Calculated properties

r2SCAN, with independent particles run on PaB12 [Fm-3m] finished: 365 nm k value of the film = 2.94, n_film(365 nm) = 2.97